Computed values

Calculations on v_P^0 in WCoP (tungsten cobalt phosphide) (space group #62) (P-rich) with DFT (r2SCAN) yield a ΔEf without atomic relaxation of 3.43 eV and a change in total magnetic moment of 0.0 μB.
With DFT (r2SCAN), we obtain for v_N^0 in ordered In0.75Al0.25N (space group #8) (site 2a at 0.43 0 0.1, N-rich) a ΔEf without atomic relaxation of 0.80 eV.